DFT results

Compound, Space group, Theory, Result
Sc3Au4Ga2, C2/m, r2SCAN, states at the Fermi level per eV per atom of its element (Sc 3d) 0.67; states at the Fermi level per eV per atom of its element (Au 5d) 0.077; states at the Fermi level per eV per atom of its element (Ga 4s) 0.021; states at the Fermi level per eV per atom of its element (Ga 4p) 0.37
MgIrGe, P4/nmm, r2SCAN, states at the Fermi level per eV per atom of its element (Ir 5d) 0.40; states at the Fermi level per eV per atom of its element (Ge 4s) 0.056; states at the Fermi level per eV per atom of its element (Ge 4p) 0.47
Y3Pd7As4, C2/m, r2SCAN, states at the Fermi level per eV per atom of its element (Y 4d) 0.41; states at the Fermi level per eV per atom of its element (Pd 4d) 0.46; states at the Fermi level per eV per atom of its element (As 4s) 0.026; states at the Fermi level per eV per atom of its element (As 4p) 0.57
Mg2PdZnGa, P2_1/m, r2SCAN, states at the Fermi level per eV per atom of its element (Pd 4d) 0.13; states at the Fermi level per eV per atom of its element (Zn 3d) 0.005; states at the Fermi level per eV per atom of its element (Ga 4s) 0.057; states at the Fermi level per eV per atom of its element (Ga 4p) 0.39
Fr2Al2Sb3, C2/m, r²SCAN+rVV10, states at the Fermi level per eV per atom of its element (Al 3p) 0.15; states at the Fermi level per eV per atom of its element (Sb 5s) 0.034; states at the Fermi level per eV per atom of its element (Sb 5p) 0.24
ordered Y2In0.5Ga0.5, P2_1/m, r2SCAN, states at the Fermi level per eV per atom of its element (Y 4d) 0.48; states at the Fermi level per eV per atom of its element (In 5s) 0.006; states at the Fermi level per eV per atom of its element (In 5p) 0.16; states at the Fermi level per eV per atom of its element (Ga 4s) 0.012; states at the Fermi level per eV per atom of its element (Ga 4p) 0.16
Ca4AuInPb2, R-3m, r2SCAN, states at the Fermi level per eV per atom of its element (Ca 3d) 0.094; states at the Fermi level per eV per atom of its element (Au 5d) 0.007; states at the Fermi level per eV per atom of its element (In 5s) 0.030; states at the Fermi level per eV per atom of its element (In 5p) 0.19; states at the Fermi level per eV per atom of its element (Pb 6s) 0.012; states at the Fermi level per eV per atom of its element (Pb 6p) 0.091
CaTiPd6, P4/mmm, r2SCAN, states at the Fermi level per eV per atom of its element (Ca 3d) 0.23; states at the Fermi level per eV per atom of its element (Ti 3d) 0.81; states at the Fermi level per eV per atom of its element (Pd 4d) 0.46
W2Mo6Cr, P-3m1, r2SCAN, states at the Fermi level per eV per atom of its element (W 5d) 0.39; states at the Fermi level per eV per atom of its element (Mo 4d) 0.44; states at the Fermi level per eV per atom of its element (Cr 3d) 0.59
CaCuAu, C2/m, r2SCAN, states at the Fermi level per eV per atom of its element (Ca 3d) 0.30; states at the Fermi level per eV per atom of its element (Cu 3d) 0.065; states at the Fermi level per eV per atom of its element (Au 5d) 0.043
LaCu2Al, P6_3/mmc, r2SCAN, states at the Fermi level per eV per atom of its element (La 5d) 1.38; states at the Fermi level per eV per atom of its element (La 4f) 0.10; states at the Fermi level per eV per atom of its element (Cu 3d) 0.12; states at the Fermi level per eV per atom of its element (Al 3p) 0.71
InSnSbSe, R3m, r²SCAN+rVV10, states at the Fermi level per eV per atom of its element (In 5s) 0.008; states at the Fermi level per eV per atom of its element (In 5p) 0.004; states at the Fermi level per eV per atom of its element (Sn 5s) 0.052; states at the Fermi level per eV per atom of its element (Sn 5p) 0.025; states at the Fermi level per eV per atom of its element (Sb 5s) 0.004; states at the Fermi level per eV per atom of its element (Sb 5p) 0.012
Ca2Ru2Rh3B4, Fmmm, r2SCAN, states at the Fermi level per eV per atom of its element (Ca 3d) 0.22; states at the Fermi level per eV per atom of its element (Ru 4d) 0.68; states at the Fermi level per eV per atom of its element (Rh 4d) 0.52; states at the Fermi level per eV per atom of its element (B 2p) 0.34
SrPd2, P63/mmc, r2SCAN, states at the Fermi level per eV per atom of its element (Sr 4d) 0.12; states at the Fermi level per eV per atom of its element (Pd 4d) 0.16
LuCd3, Cmcm, r2SCAN, states at the Fermi level per eV per atom of its element (Lu 5d) 0.87; states at the Fermi level per eV per atom of its element (Lu 4f) 0.001; states at the Fermi level per eV per atom of its element (Cd 4d) 0.009
CaNi7O12, Im-3, r²SCAN+U, states at the Fermi level per eV per atom of its element (Ca 3d) 0.007; states at the Fermi level per eV per atom of its element (Ni 3d) 0.13; states at the Fermi level per eV per atom of its element (O 2p) 0.17